SrBi3Ru4O14 [C2, monoclinic] / r²SCAN / cell volume per atom 12.7 Å³/atom